First-principles data

According to r2SCAN, Li8SnO6 (R-3) has a total spin moment of 0.00 μB/formula unit.
At the PW91 level, Ti3Co3Ge2Si (P-62m) (remark: another spin order may be lower) shows a net magnetic moment of 0.68 μB/formula unit.
At the LDA level, Mg<sub>2</sub>N<sub>2</sub>Ni (Fmmm) shows a net moment per formula unit of 0.00 μB.
At the PBEsol level, Co<sub>2</sub>LaMn<sub>2</sub>Sb<sub>4</sub>Y (C222) (remark: another spin order may be lower) shows a net magnetic moment of 7.09 μB per formula unit.
According to r2SCAN+U, AgCu<sub>16</sub>La<sub>15</sub>O<sub>48</sub> (Cm) has a total magnetization per formula unit of 0.00 μ_B.
According to HSE06+D3, I<sub>2</sub>OTa (C2/m) has a total spin moment of 0.00 μB per formula unit.
At the SOGGA11 level, Fe<sub>7</sub>Pd<sub>2</sub> (P-3m1) (remark: another spin order may be lower) shows a magnetic moment of 19.95 μB/formula unit.
At the HSEsol level, CdAlCl5 (I-4) shows a net magnetic moment of 0.00 μB per formula unit.
At the r2SCAN level, Ca<sub>2</sub>O<sub>5</sub>Sc<sub>2</sub> (Pnnm) shows a total magnetic moment per formula unit of 0.00 μB.
According to r2SCAN+rVV10, La<sub>4</sub>N<sub>2</sub>O (R-3m) has a net moment per formula unit of 0.85 μB.
At the rev-vdW-DF2 level, AsClMn<sub>2</sub> (P4mm) shows a total spin moment per formula unit of 0.00 μB.
At the optB86b-vdW level, IrSeTe (P3m1) shows a total spin moment of 0.00 μB/formula unit.
According to r2SCAN+rVV10, Ba<sub>3</sub>Fe<sub>2</sub>O<sub>6</sub> (I4/mmm) has a total magnetic moment of 0.00 μB/formula unit.
According to r2SCAN, PtSbTe (P2<sub>1</sub>3) has a total magnetization per formula unit of 0.00 μ_B.
According to r2SCAN+rVV10, CTe<sub>2</sub>Y<sub>6</sub> (P2<sub>1</sub>/c) has a net moment per formula unit of 1.47 μB.
At the r2SCAN level, CrY (P4/nmm) shows a net magnetic moment of 0.25 μB/formula unit.
At the r2SCAN level, Cd<sub>6</sub>K<sub>12</sub>Te<sub>11</sub> (P1) shows a total magnetization per formula unit of 0.00 μ_B.
At the r2SCAN level, Si<sub>7</sub>SnZr<sub>8</sub> (P-1) shows a total magnetic moment of 0.00 μB per formula unit.
At the r2SCAN level, BrO<sub>4</sub>Sc<sub>3</sub> (Pmmn) shows a magnetic moment per formula unit of 0.00 μB.
According to r2SCAN+rVV10, CaYBiTe2 (P4/nmm) has a total magnetization per formula unit of 0.00 μ_B.
At the r2SCAN+rVV10 level, NiSe2 (Pnma) shows a total spin moment of 0.00 μB per formula unit.
According to r2SCAN, NiAg4Sn4 (P-6m2) has a magnetic moment of 0.00 μB per formula unit.
According to r2SCAN+rVV10, AuGaS<sub>3</sub>Zn (P1) has a magnetic moment of 0.00 μB/formula unit.
According to r2SCAN, CoCrZr (Amm2) has a magnetic moment of 1.6 μB per formula unit.
At the LDA level, Mo<sub>3</sub>S<sub>8</sub>V (P-6m2) shows a total magnetization per formula unit of 0.01 μ_B.
At the r2SCAN level, AuBrF (C2/m) shows a magnetic moment of 0.00 μB per formula unit.
According to r2SCAN+rVV10, chalcopyrite CdGeP<sub>2</sub> has a total spin moment per formula unit of 0.00 μB.
According to r2SCAN+rVV10, Br<sub>2</sub>EuF<sub>2</sub>Sr (P4mm) (remark: the magnetic order is undecided) has a magnetic moment of 7.00 μB per formula unit.
At the r2SCAN+rVV10 level, Ba<sub>2</sub>Se<sub>4</sub>Th (Pbam) shows a total spin moment of 0.00 μB/formula unit.
At the r2SCAN level, Ge<sub>23</sub>Hf<sub>12</sub>Nb<sub>37</sub> (Pm) shows a magnetic moment of 0.00 μB/formula unit.
According to r2SCAN, YbZn3O4 (Cmmm) has a total spin moment per formula unit of 0.3 μB.
At the r2SCAN level, Li3AuZnAlAs3 (C2221) shows a magnetic moment per formula unit of 0.00 μB.